Calculated properties

According to DFT (r2SCAN), La3Al4Sn2 (P-62m) has a nearest neighbours (Al–Al) of 2.84 Å, a nearest neighbours (La–Al) of 2.99 Å and a nearest neighbours (Al–Sn) of 3.04 Å. At the r²SCAN+U level, Sr2MnCrO6 (P4/mmm) shows a nearest neighbours (Cr–O) of 1.89 Å, a nearest neighbours (Mn–O) of 1.89 Å and a nearest neighbours (Sr–O) of 2.69 Å. According to DFT (r2SCAN), Ba3Sr4Au2 (C2/m) has a nearest neighbours (Sr–Au) of 3.09 Å, a nearest neighbours (Ba–Au) of 3.24 Å and a nearest neighbours (Ba–Sr) of 4.17 Å. At the r²SCAN+rVV10 level, (NH4)2S (Fm-3m) shows a nearest neighbours (N–H) of 1.05 Å and a nearest neighbours (H–S) of 2.20 Å. At the DFT (r2SCAN) level, CrMn4Co3 (P4/mmm) shows a nearest neighbours (Mn–Co) of 2.46 Å and a nearest neighbours (Cr–Mn) of 2.57 Å. According to r²SCAN+rVV10, C7H10N6O8S (P-1) has a nearest neighbours (C–C) of 1.37 Å and a nearest neighbours (C–S) of 1.69 Å. At the r²SCAN+rVV10 level, Cs3PdO2 (Pnnm) shows a nearest neighbours (Pd–O) of 1.94 Å and a nearest neighbours (Cs–O) of 2.88 Å. According to DFT (r2SCAN), LaMg11Zn (C2/m) has a nearest neighbours (Mg–Zn) of 2.87 Å, a nearest neighbours (Mg–Mg) of 2.89 Å and a nearest neighbours (La–Mg) of 3.59 Å. At the r²SCAN+rVV10 level, Na2Pb3ThS6 (C2/m) shows a nearest neighbours (Th–S) of 2.78 Å, a nearest neighbours (Na–S) of 2.90 Å and a nearest neighbours (Pb–S) of 2.91 Å. At the r²SCAN+rVV10 level, Tl3PaU2Te6 (C2/m) shows a nearest neighbours (Pa–Te) of 3.12 Å, a nearest neighbours (U–Te) of 3.15 Å and a nearest neighbours (Tl–Te) of 3.42 Å. At the DFT (r2SCAN) level, InSiO3 (P-31m) shows a nearest neighbours (Si–O) of 1.78 Å and a nearest neighbours (In–O) of 2.10 Å. At the DFT (r2SCAN) level, Sc2Ir12B7 (P-6) shows a nearest neighbours (Ir–B) of 2.06 Å and a nearest neighbours (Sc–B) of 2.76 Å. At the r²SCAN+rVV10 level, Tl3HgSe2 (C2/m) shows a nearest neighbours (Hg–Se) of 2.92 Å and a nearest neighbours (Tl–Se) of 2.95 Å. At the DFT (r2SCAN) level, MgZn (Cmmm) shows a nearest neighbours (Zn–Zn) of 2.64 Å and a nearest neighbours (Mg–Zn) of 2.85 Å. According to DFT (r2SCAN), YScCuAg (P4mm) has a nearest neighbours (Sc–Cu) of 2.80 Å, a nearest neighbours (Sc–Ag) of 2.93 Å and a nearest neighbours (Y–Cu) of 3.04 Å. According to DFT (r2SCAN), CoNi9Ge2 (P4/mmm) has a nearest neighbours (Co–Ni) of 2.47 Å, a nearest neighbours (Ni–Ni) of 2.47 Å and a nearest neighbours (Ni–Ge) of 2.49 Å. At the DFT (r2SCAN) level, Ca2Au7Ga (P-4m2) shows a nearest neighbours (Au–Au) of 2.68 Å, a nearest neighbours (Au–Ga) of 2.77 Å and a nearest neighbours (Ca–Au) of 3.09 Å. At the DFT (r2SCAN) level, Ba2AlUS6 (Fm-3m) shows a nearest neighbours (Al–S) of 2.39 Å, a nearest neighbours (U–S) of 2.57 Å and a nearest neighbours (Ba–S) of 3.51 Å. According to DFT (r2SCAN), Ca2InAlS5 (Cmc21) has a nearest neighbours (Al–S) of 2.20 Å, a nearest neighbours (In–S) of 2.52 Å and a nearest neighbours (Ca–S) of 2.83 Å. According to DFT (r2SCAN), Fe4ZnAl5 (Pmmm) has a nearest neighbours (Fe–Al) of 2.53 Å and a nearest neighbours (Zn–Al) of 2.65 Å. At the r²SCAN+rVV10 level, NiSeS (P3m1) shows a nearest neighbours (Ni–S) of 2.28 Å and a nearest neighbours (Ni–Se) of 2.36 Å. According to DFT (r2SCAN), Fe5Pd6Pt (Immm) has a nearest neighbours (Fe–Pd) of 2.62 Å and a nearest neighbours (Fe–Pt) of 2.70 Å. According to DFT (r2SCAN), Cu2SiO3 (Imm2) has a nearest neighbours (Si–O) of 1.62 Å and a nearest neighbours (Cu–O) of 1.95 Å. At the DFT (r2SCAN) level, LaNiC2 (Cc) shows a nearest neighbours (C–C) of 1.36 Å, a nearest neighbours (Ni–C) of 1.98 Å and a nearest neighbours (La–C) of 2.77 Å.